First-principles data

Ag2MgSnTe4 (I-42m), at 300 K; r2SCAN+rVV10; frequency ω at which the normalized cumulative κ_L reaches 50%: 21 cm⁻¹; frequency ω at which the normalized cumulative κ_L reaches 90%: 64 cm⁻¹
FeIrSe4 (P21/c, No. 14); hybrid DFT (HSE06); calculated energy band gap: 0.00 eV
Mn2Al2O7 (P2/m, No. 10); DFT (r2SCAN) (remark: the magnetic order is undecided); net spin moment: 0.14 Bohr magnetons per atom
Cd2Ge2AsP3 (C2); r2SCAN + SOC (remark: The undoped crystal's own electrons and holes change the coefficient by 10 μV/K or more up to 10¹⁸ per cm³ at 900 K, and the second set's often at heavier doping and lower temperature too. Those values hang on the gap, and on giving electrons and holes the same relaxation time. r2SCAN usually makes a gap too narrow. HSE06 gives these bands a gap of 1.34 eV); undoped Seebeck coefficient at 600 K: -485 uV/K; undoped Seebeck coefficient at 900 K: -327 uV/K
CsAm(SO4)2 (P-3, No. 147); DFT (r2SCAN); average Cs Bader charge: 0.93 e; average Am Bader charge: 2.29 e; average S Bader charge: 4.09 e; average O Bader charge: -1.43 e
Ca2InGe2 (P4/mbm, No. 127); Meep, on r2SCAN; wire-grid PER at 365 nm: 27.4 dB; wire-grid transmittance T at λ = 365 nm: 66 %
SrPdSi (P213, No. 198); HSE06 + SOC; undoped Seebeck coefficient α at 300 K (scattering rate ∝ DOS): 3 uV/K; undoped Seebeck coefficient α at 600 K (scattering rate ∝ DOS): 6 uV/K; undoped Seebeck coefficient α at 900 K (scattering rate ∝ DOS): 11 uV/K
BaAuF5 (P-1, No. 2); rVV10 (remark: doubtful); electron effective mass m*: 2.09 mₑ
chalcopyrite MgGeAs2, point defect Ge_As; r2SCAN with HSE06 band edges; 0–0 transition energy for electron capture starting from charge state 0: 0.88 eV; relaxation energy for electron capture in charge state 0: 0.23 eV; average phonon energy for electron capture in charge state 0: 27 meV; lower bound on the Huang–Rhys factor S for electron capture in charge state 0: 8.5; classical barrier for nonradiative electron capture in the 0 charge state: 0.45 eV; emission maximum assuming radiative electron capture by a center of charge 0: 0.65 eV
Sc2WO6 (P321), electrons; HSE06 + SOC; maximum S²σ/τ at 300 K: 4.4 ×10¹⁰ W/(m K² s); maximum S²σ/τ at 600 K: 6.6 ×10¹⁰ W/(m K² s); maximum S²σ/τ at 900 K: 7.9 ×10¹⁰ W/(m K² s)
cubic Hf3N4 (I-43d, No. 220), point defect Va_Hf; hybrid DFT (HSE06); ε(+2/-4) − E_v: 0.41 eV; E_c − ε(+2/-4): 1.54 eV
BaNiF5 (P212121, No. 19); r2SCAN+U and HSE06; static dielectric constant ε_0: 7.9
Pd6Pt2Sb (Immm, No. 71); DFT (r2SCAN); ε′(633 nm): -9.3; imaginary dielectric function ε_2(633 nm): 22
VPt2/Ge(111) metal-semiconductor junction; DFT (r2SCAN); interfacial energy: 0.57 J m⁻²
shandite-type Rh3Pb2S2; DFT (r2SCAN); ρλ product along the least favorable axis: 26.9 ×10⁻¹⁶ Ω m²
Ba3Pu2MoO9 (Pc); r2SCAN+U; Ba 5p PDOS per atom integrated over occupied states: 5.9; occupied Ba 5p band centre relative to the VBM: -12.45 eV; Pu 6d PDOS per atom integrated over occupied states: 1.5; occupied Pu 6d band centre relative to the VBM: -3.99 eV; Pu 5f PDOS per atom integrated over occupied states: 4.8; occupied Pu 5f band centre relative to the VBM: -1.75 eV